{"compound": "TiSi₂Se₆", "space_group": "No. 162", "method": "MS1", "N(E) within ~0.2 eV of E_F [states/eV per atom]": 0.195}
{"compound": "Mn₂Ni₂Au", "space_group": "No. 127", "method": "DFT-HSE06", "N(E) within ~0.2 eV of E_F [states/eV per atom]": 0.370, "spin polarization near E_F [%]": -36.75, "highest spin moment of any atom [μB]": 3.965}
{"compound": "rock-salt GaTe", "system": "-0.5% uniaxial strain along [110]", "method": "DFT-r2SCAN", "N(E) within ~0.2 eV of E_F [states/eV per atom]": 0.393, "Fermi velocity averaged over the Fermi surface [10⁵ m/s]": 11.46, "elastic strain energy [meV atom⁻¹]": 0.086, "σ (uniaxial, tension positive) [GPa]": -0.295}
{"compound": "Ta₄Nb₂C₃", "space_group": "No. 157", "method": "DFT-HSE06", "N(E) within ~0.2 eV of E_F [states/eV per atom]": 0.217}